DFT results

When Ge3Sn3C2 in R3m is calculated with r²SCAN, the unit cell volume (hexagonal axes, 24 atoms) is 486.6 Å³.
We ran HSE06 on lutetium hafnate in P1 and found that its unit cell volume (22 atoms) is 274.1 Å³ and its volume per atom is 12.46 Å³.
When NbOF in P2/m is calculated with r²SCAN, the unit cell volume is 554.4 Å³ and the number of atoms in the cell is 36.
When MgHfN2 (magnesium hafnium nitride) in P3m1 is calculated with r²SCAN, the unit cell volume is 49.68 Å³, the number of atoms in the cell is 4 and the volume per atom is 12.42 Å³.
When MgCu3Zn3 intermetallic in I-43m is calculated with r²SCAN, the cell volume V (56 atoms) is 781.8 Å³ and the volume per atom is 13.96 Å³.
We ran r²SCAN on TaAu intermetallic in P4/nmm and found that its unit cell volume (Z = 2) is 70.16 Å³.
When L12 ZrIr3 in Pm-3m is calculated with PBEsol, the volume of the conventional unit cell is 60.91 Å³ and the number of formula units Z is 1.
We ran HISS on NdGeSi in Cmcm and found that its unit cell volume (12 atoms) is 269.7 Å³.